Calculated properties

When Li (P63/mmc) is measured, the Debye temperature is 355 K (hcp, calorimetric). When Li (bcc, Im-3m) is measured, the Poisson's ratio is 0.36 (298 K) and the longitudinal speed of sound is 6030 m/s (293 K). When Li (cubic, Im-3m) is measured, the transverse speed of sound is 2.706 km/s (0 K). At the PET-OMAD-S (machine-learned potential) level, hcp Li shows a C44 of 4.72 GPa, a νH of 0.344, a vL (polycrystal) of 5.756 km/s, a transverse sound velocity vt of the polycrystalline aggregate of 2.810 km/s and a ΘD (elastic) of 344.7 K. At the WC level, orthorhombic ordered HfSn0.5Si0.5O4 (No. 35) shows a computed largest energy gap near the Fermi level of 2.940 eV and a computed occupied-unoccupied gap of 2.940 eV.